First-principles data

| compound | symmetry | theory | net magnetisation [μB per formula unit] |
|---|---|---|---|
| V2Hg2OF6 | I41/amd, #141 | PBE+U | 0.02 |
| Ni2ZrP2 | I4/mmm, #139 | r2SCAN | 0.00 |